Calculated properties

Formula & Space group & Functional & Result \\
\hline
Pr2TbTaN4 & C2/c & GGA-PBEsol & cell volume V 456.3 Å³; number of atoms in the cell 32 \\
y-Y$_{2}$Si$_{2}$O$_{7}$ & - & PET-OMat-S+D3(BJ) (machine-learned potential) & conventional cell volume (22 atoms) 283.7 Å³; volume per atom 12.90 Å³ \\
VTiI$_{6}$ & P$\bar{3}$1m, #162 & r²SCAN & cell volume V (Z = 1) 308.3 Å³ \\
LaCuO2 & P63/mmc & r2SCAN+D3(BJ)-ATM & unit cell volume (Z = 2) 143.7 Å³; volume per atom 17.96 Å³ \\
SiS$_{2}$ & C222$_{1}$, #20 & r²SCAN & cell volume 576.5 Å³; number of atoms in the cell 24 \\
Zr$_{2}$CuLaO$_{6}$ & P4/mmm, #123 & GGA-PBE & cell volume (Z = 1) 139.8 Å³ \\
GaAlNiY & Cmc2$_{1}$, #36 & MACE-MPA-0 (machine-learned potential) & conventional cell volume 281.1 Å³; number of formula units Z 4; volume per atom 17.57 Å³ \\
TiGeO$_{4}$ & Cmmm, #65 & r²SCAN & cell volume V (Z = 2) 118.6 Å³ \\
In$_{2}$Ga$_{2}$P$_{3}$As & Cc, #9 & GFN1-xTB (tight binding) & volume of the conventional unit cell 775.0 Å³; number of atoms in the cell 32 \\
CdZn$_{2}$Ge$_{3}$As$_{6}$ & C2, #5 & GGA-PBEsol & unit cell volume 558.0 Å³; number of atoms in the cell 24 \\
Sc$_{3}$Te$_{2}$S$_{2}$ & C2/m, #12 & r²SCAN & unit cell volume (Z = 2) 333.8 Å³ \\
GaCu$_{2}$LaGe & I4mm, #107 & OFR2 & cell volume V 177.6 Å³; number of atoms in the cell 10; volume per atom 17.76 Å³ \\
IrRuCaSi$_{2}$ & I$\bar{4}$m2, #119 & LAK & cell volume V (10 atoms) 170.2 Å³; volume per atom 17.02 Å³ \\
C$_{12}$H$_{21}$CuN$_{2}$Si & P$\bar{1}$, #2 & r2SCAN+rVV10 & unit-cell volume 651.2 Å³; number of formula units Z 2; volume per atom 8.800 Å³ \\
Bi2SeS2 & P-3m1 & r²SCAN & cell volume V 142.8 Å³; number of formula units Z 1 \\
In$_{2}$SiGeO$_{6}$ & P31m, #157 & GGA-PBEsol & conventional cell volume (10 atoms) 141.3 Å³ \\
ZrHf$_{2}$SiO$_{8}$ & Pmm2, #25 & MACE-MPA-0 (machine-learned potential) & unit cell volume 131.9 Å³; number of atoms in the cell 12; volume per atom 10.99 Å³ \\
Na$_{5}$H$_{4}$F & R$\bar{3}$m, #166 & vdW-DF & unit cell volume (hexagonal axes, Z = 3) 426.3 Å³ \\
In$_{4}$Te$_{2}$SeS & P3m1, #156 & PBE+D3(BJ) & unit cell volume 252.7 Å³; number of formula units Z 1 \\
rock-salt CsH & Fm$\bar{3}$m, #225 & rev-vdW-DF2 & cell volume (Z = 4) 256.9 Å³ \\
Cs3Rb3Bi2 & P3m1 & r²SCAN & unit cell volume 441.1 Å³; number of formula units Z 1; volume per atom 55.13 Å³ \\
Zn$_{2}$AuTi & F$\bar{4}$3m, #216 & PET-MAD-S 1.6 (machine-learned potential) & unit-cell volume (16 atoms) 245.8 Å³ \\
Mg2ZnO3 & P-6m2 & r²SCAN & volume of the unit cell (12 atoms) 133.0 Å³; volume per atom 11.08 Å³ \\
Ba$_{2}$N & R3m, #160 & r2SCAN+rVV10 & unit cell volume (hexagonal axes) 300.8 Å³; number of atoms in the cell 9 \\
TiCo6Si2Ge4 & P-6m2 & optB88-vdW & cell volume 164.9 Å³; number of atoms in the cell 13 \\
Zn$_{4}$Ca$_{4}$Si$_{3}$Ge & Imm2, #44 & GGA-PBEsol & unit-cell volume 492.3 Å³; number of formula units Z 2 \\
VW & Pm$\bar{3}$m, #221 & GGA-PBEsol & unit cell volume 28.36 Å³; number of atoms in the cell 2 \\
PbNa$_{2}$Cl$_{6}$ & P312, #149 & r2SCAN+rVV10 & unit cell volume 236.7 Å³; number of atoms in the cell 9 \\
MgHgSe$_{2}$ & P3m1, #156 & GGA-PBEsol & unit-cell volume 110.4 Å³; number of formula units Z 1 \\
Nb$_{2}$Na$_{3}$S$_{11}$ & C2/c, #15 & PET-OMAD-S (machine-learned potential) & volume of the unit cell (128 atoms) 3042 Å³; volume per atom 23.77 Å³ \\
Ca2AuGe3 & Fddd & r²SCAN & volume of the conventional unit cell (Z = 16) 2172 Å³ \\
Hf$_{2}$GeTe$_{2}$ & R$\bar{3}$m, #166 & r2SCAN+rVV10 & unit cell volume (hexagonal axes, Z = 3) 384.6 Å³; volume per atom 25.64 Å³ \\